First-principles data

hexagonal Mg6ScCa (space group P-6m2, No. 187)
functional: DFT (r2SCAN)
unscreened plasma energy of free electrons: 4.15 eV
least unscreened plasma energy over polarisations: 3.89 eV
lowest plasmon: 10.89 eV
plasmonic quality −ε1/ε2 at 633 nm: 0.80
sunlight absorbed by an opaque piece: 28 %
daylight through a 10 nm film: 29 %